Calculations on BaCu3H5 [I4/mcm] with r²SCAN yield a magnetic moment of 0.00 μB/formula unit.

Calculations on Sr3Ga2O6 [I4/mmm] with r²SCANh yield a total spin moment of 0.00 μB per formula unit.

With r²SCAN, we obtain for Ba2CaTi3O9 [Amm2] a net moment per formula unit of 0.00 μB.

Calculations on Na2RuO3 [C2/m] with r²SCAN+rVV10 yield a magnetic moment per formula unit of 0.00 μB.

With r²SCAN, we obtain for Sc2TiCo3 [P2/m] (remark: doubtful; another spin order may be lower) a magnetic moment per formula unit of 1.30 μB.

Calculations on LiSi2N3 [P61] with HSE yield a total spin moment of 0.00 μB per formula unit.

With r²SCAN, we obtain for TiIr3 [R-3m] a magnetic moment of 0.00 μB/formula unit.

Calculations on MgCu2-type YbNi2 with r²SCAN yield a net moment per formula unit of 0.6 μB.